{"formula": "MgFe₃Cr₂V(PO₄)₆", "sg": "#1", "xc": "r2SCAN+U", "magnetic moment [μB per atom]": 0.1}
{"formula": "Cs₂As₃", "sg": "#69", "xc": "SCAN", "magnetic moment [μB per atom]": 0.0}
{"formula": "Fe4MnCoPt4Ni2", "sg": "P4mm", "case": "1 + 1 superlattice", "xc": "DFT-PBEsol", "magnetic moment [μB per atom]": 1.6}
{"formula": "Co₄B₆O₁₃", "sg": "#217", "xc": "r2SCAN+U", "magnetic moment [μB per atom]": 0.0}
{"formula": "ZnIn2SnP4", "sg": "I-4", "xc": "DFT-HSE06", "magnetic moment [μB per atom]": 0.0}
{"formula": "Sc5Hf3Ni8", "sg": "Pm-3m", "xc": "DFT-PBEsol", "magnetic moment [μB per atom]": 0.0}
{"formula": "Rb₂AgBrCl₃", "sg": "#38", "xc": "r2SCAN+rVV10", "magnetic moment [μB per atom]": 0.0}
{"formula": "Ra4Zr3TiO12", "sg": "P4/mmm", "xc": "DFT-r2SCAN", "magnetic moment [μB per atom]": 0.0}
{"formula": "TiCo₄Al₅", "sg": "#123", "xc": "DFT-r2SCAN", "magnetic moment [μB per atom]": 0.0}
{"formula": "Mg3P2", "sg": "Pn-3m", "xc": "DFT-r2SCAN", "magnetic moment [μB per atom]": 0.0}
{"formula": "Y₆GeSe₄", "sg": "#63", "xc": "r2SCAN+rVV10", "magnetic moment [μB per atom]": 0.1}
{"formula": "CaFeOTe", "sg": "#63", "xc": "DFT-r2SCAN", "magnetic moment [μB per atom]": 0.0}